1. orthorhombic NbSn (Cmcm), (0 0 1) surface plane, d_slab = 4.4 Å: MS-PBEl D(E) averaged from about 0.2 eV below to about 0.2 eV above EF 0.985 states/eV per atom